{"formula": "tetragonal CaWSe₄", "sg": "I4₁/a", "xc": "PBEsol", "volume [Å³ per atom]": 26.8}